Computed values

| Compound | Space group | Functional | Result |
|---|---|---|---|
| tetragonal MgCo3Al2 | P4/mmm, No. 123 | PET-OMat-S (machine-learned potential) | unit cell volume 73.64 Å³; number of formula units Z 1 |
| KGe3As3 | Pnma | r2SCAN+rVV10 | unit cell volume (Z = 4) 709.2 Å³ |
| tetragonal Zr2SiGeO8 | I-4m2, No. 119 | r²SCAN | unit cell volume 273.4 Å³; number of formula units Z 2 |
| wurtzite HgTe | - | Stillinger-Weber (force field) | unit cell volume 134.8 Å³; number of formula units Z 2 |
| trigonal Na3Bi2PS6 | P-3m1, No. 164 | GGA-PBEsol | unit cell volume (Z = 1) 265.0 Å³; volume per atom 22.08 Å³ |
| tetragonal CaTaIr | P4/nmm, No. 129 | SOGGA11 | unit cell volume 147.6 Å³; number of atoms in the cell 6; volume per atom 24.61 Å³ |
| NbVIr2O8 | Immm | r²SCAN | unit cell volume 259.0 Å³; number of formula units Z 2 |
| tetragonal V2Al5 | P4/mbm, No. 127 | MACE-MPA-0 (machine-learned potential) | unit cell volume 220.5 Å³; number of atoms in the cell 14 |